First-principles data

AuPd2Er5 (Cmcm) by r²SCAN -> cell volume V (32 atoms) 753.3 Å³
chalcopyrite GaAgTe2 by HSE06+D3 -> cell volume V 468.2 Å³, number of atoms in the cell 16
Al2GaIn2As5 (R3m) by PBEsol -> cell volume V (hexagonal axes) 747.5 Å³, number of atoms in the cell 30
Hf7Sc8ZnN16 (R-3m) by r²SCAN -> cell volume V (hexagonal axes) 1095 Å³, number of atoms in the cell 96
Pb2Cu2Ce (I4/mmm) by MS1 -> cell volume V (Z = 2) 226.5 Å³
Pb2GeTe3 (Immm) by SOGGA -> cell volume V 362.9 Å³, number of atoms in the cell 12, volume per atom 30.24 Å³
GaZnRhMn (F-43m) by r²SCAN -> cell volume V (16 atoms) 219.5 Å³
Al4AgNi (P4/mmm) by OFR2 -> cell volume V (Z = 1) 99.13 Å³
In5Pd2Ba (Immm) by PBEsol -> cell volume V (16 atoms) 380.2 Å³
CaGeB (P-6m2) by r²SCAN -> cell volume V (3 atoms) 49.68 Å³
ZnMn2As2 (P-3m1) by AM05 -> cell volume V 83.30 Å³, number of formula units Z 1
Pb2BiLiO6 (R3) by vdW-DF-C09 -> cell volume V (hexagonal axes) 425.9 Å³, number of atoms in the cell 30, volume per atom 14.20 Å³
Al5InP6 (C222) by PET-MAD-S 1.6+D3(BJ) (machine-learned potential) -> cell volume V 504.2 Å³, number of formula units Z 2
LaAsTe3 (Pna21) by r²SCAN -> cell volume V (Z = 4) 661.4 Å³
hollandite Ti6BaO12 (I4/m) by HSE06 -> cell volume V 918.8 Å³, number of atoms in the cell 76
CrCoAs2 (P-3m1) by r²SCAN -> cell volume V (4 atoms) 60.28 Å³
GaRu8V4Si3 (Pmmm) by MACE-MPA-0 (machine-learned potential) -> cell volume V (Z = 1) 211.0 Å³
Si4C3Ge (I-42m) by LDA -> cell volume V 197.0 Å³, number of atoms in the cell 16
tetragonal Pt2Si by LDA -> cell volume V (Z = 2) 83.94 Å³
NaSbF4 (P21/c) by r2SCAN+rVV10 -> cell volume V 351.8 Å³, number of atoms in the cell 24
Ni2AuIn (Fm-3m) by r²SCAN -> cell volume V 229.4 Å³, number of formula units Z 4, volume per atom 14.34 Å³
W3TiCN3 (Pmm2) by r²SCAN -> cell volume V (8 atoms) 80.54 Å³
Ta2TmB6 (P6/mmm) by r²SCAN -> cell volume V 87.21 Å³, number of atoms in the cell 9
Co3ScP2 (P6/mmm) by PET-OMat-S (machine-learned potential) -> cell volume V 74.92 Å³, number of formula units Z 1